Computed values

* C20H10Cl2N2 in C2/c: r²SCAN+rVV10 electron effective mass m* 3.30 m_0
* ε-TeI4, under biaxial strain of +1.2% in the (001) plane: rev-vdW-DF2 electron effective mass m* 0.85 m_0
* C10H9CdNO8 in P-1: r²SCAN+rVV10 electron effective mass m* 18.00 m_0
* MnP4O12 in P2_1: r²SCAN+U electron effective mass m* 9.50 m_0
* YbCo4O8 in C2/m: r²SCAN+U electron effective mass m* 37.00 m_0
* CrGeF6 in R-3: HSE06 electron effective mass m* 0.66 m_0
* CsSnCl3 in I4/mcm: rSCAN electron effective mass m* 0.23 m_0
* Na2CdSiSeS3 in Cm: TASK electron effective mass m* 1.03 m_0
* PdGeTeO6 in P-31c: r²SCAN electron effective mass m* 2.90 m_0
* ordered RuAs1.5P0.5 in Pm: GLLB-SC electron effective mass m* 0.65 m_0
* β-BaAlF5: r²SCAN electron effective mass m* 0.55 m_0
* Ag2SiO3 in P212121, -0.8% uniaxial strain along [010]: r²SCAN electron effective mass m* 0.51 m_0
* β-NaVO3 in Pnma: r²SCAN electron effective mass m* 5.80 m_0
* Cs2GaP3O10 in P2_1/c: r²SCAN electron effective mass m* 0.51 m_0
* CdPb4S4Se in R3m, +0.75% uniaxial strain along [11-20]: r²SCAN (remark: doubtful) electron effective mass m* 0.19 m_0
* Na2YLaO4 in P2/m: OFR2 electron effective mass m* 0.51 m_0